Computed values

With r²SCAN+U shifted to the HSE06 gap, we obtain for TiMnCsOF<sub>5</sub> (Imma) a refractive index at long wavelengths of 1.66, an electronic permittivity of 2.75, a refractive index at 589 nm of 1.70, a birefringence at long wavelengths of 0.245, a birefringence at 589 nm of 0.290 and a Abbe number of 23. With r²SCAN, we obtain for Al<sub>4</sub>GaAu<sub>3</sub>Y<sub>2</sub> (P-4m2) a width of hyperbolic range of 0.00 eV and a mean interband ε2 from 800 to 2500 nm of 27. Calculations on SrCPH<sub>6</sub>I<sub>3</sub> (Pm) with r²SCAN yield an electron density of states mass of 0.54 m_e, an effective density of conduction states at 300 K of 9.9e+18 per cm³, a distance to the next conduction band of 0.29 eV, a hole mass of 1.6 m_e, a hole density of states mass of 2.1 m_e and an effective density of valence states at 300 K of 7.5e+19 per cm³. With HSE06, we obtain for SnPdSr (C2/m) a calculated band gap of 0.00 eV. With HSE06, we obtain for interstitial Ca in amorphous La2O3 (mean over sites) (remark: this method failed its lab check; a learned potential made the glass) a transition level above valence band (+2/+1) of 3.98 eV, a transition level below conduction band (+2/+1) of 0.80 eV, a transition level above valence band (+1/0) of 4.23 eV and a transition level below conduction band (+1/0) of 0.55 eV. With r²SCAN+rVV10, we obtain for a strontium(001) coating on A-type sesquioxide-type lanthanum oxide (0001) (remark: this method failed a lab check: a work of adhesion's change between two substrates) a work of separation of 0.640 J/m², a work of adhesion (at most twice the metal's surface energy) of 0.645 J/m² and a contact angle of 57.3 degrees. With vdW-DF2, we obtain for As substituting for S (site 2 of 3) in Hf3Ta2S3Se7 (P3m1) (1 in 9) a density of states within about 0.4 eV of the Fermi level of 0.370 states/eV per atom. Calculations on substitutional Re on the W site (ReW) in W<sub>2</sub>B (ditungsten boride) (I4/mcm) (site fraction 1/16) with HSE06 yield a substitution energy of 0.02 eV.